Calculated properties

Q: What does r2SCAN+rVV10 give for AuCl3KRb3 (Amm2, #38)?
A: The V/N is 29.5 A^3/atom.